Computed values

[r2SCAN+rVV10] monoclinic Ba3GeSe4 (No. 6): ΔE_hull = 123 meV/atom, crystal binding energy relative to isolated atoms = 4.47 eV per atom, ρ = 5.02 g/cm³
[DFT (r2SCAN)] rhombohedral BaSeF6 (No. 166): conduction-band effective mass parallel to the ab plane = 1.3 mₑ, electron m* (∥ c) = 1.9 mₑ
[hybrid DFT (HSE06)] hexagonal rubidium dysprosium oxide (RbDyO2) (No. 194): ρ = 6.82 g/cm³, decomposition energy (negative if stable) = -92 meV/atom
[DFT (r2SCAN)] monoclinic silver ruthenium fluoride (Ag3RuF6) (No. 14): Ru-site Vzz = -21.6 ×10²¹ V/m², electric field gradient asymmetry η at the ruthenium nucleus = 0.02, absolute value of the nuclear quadrupole coupling constant of ruthenium = 241 MHz, highest nuclear quadrupole resonance frequency of ruthenium = 72.2 MHz
[DFT (r2SCAN)] HfIrGa (Pnma): D(EF) with spin-orbit interaction = 0.47 per eV per atom
[hybrid DFT (HSE06)] tetragonal lanthanum palladium tin germanide (La2Pd3SnGe4) (No. 115): calculated Eg = 0.00 eV
[DFT (r2SCAN)] cubic Pr3Sb5O12 (No. 217), Mössbauer hyperfine parameters of 121Sb: ⟨δ⟩ relative to InSb = -2.90 mm/s
[DFT (r2SCAN)] rhombohedral Ti-Zn compound Ti2Zn17 (No. 166): average QTAIM charge of Ti = 1.25 e, average QTAIM charge of Zn = -0.15 e
[DFT (r2SCAN)] cubic Nb-Rh-Zn compound NbRhZn2 (No. 216): Nb 4d partial density of states at the Fermi level per eV per Nb atom = 0.14, Rh 4d partial density of states at the Fermi level per eV per Rh atom = 0.094, Zn 3d partial density of states at the Fermi level per eV per Zn atom = 0.002
[r2SCAN with HSE06 band edges] podlesnoite (BaCa2(CO3)2F2), K-for-Ba substitution (K_Ba), Δμ at the growth limit of lowest defect ΔHf (remark: further charges may be stable): defect formation enthalpy with the Fermi energy at midgap = -0.68 eV
[r2SCAN with the coupling to phonons] orthorhombic yttrium indium oxide (Y5In2O2) (No. 74): Sommerfeld constant from r2SCAN with any spin-orbit coupling correction included = 12.27 mJ/(mol K²)
[rVV10] tetragonal Ti-Pt-Al compound TiPt4Al3 (No. 139): N(E) within ~0.2 eV of EF = 0.469 states/eV per atom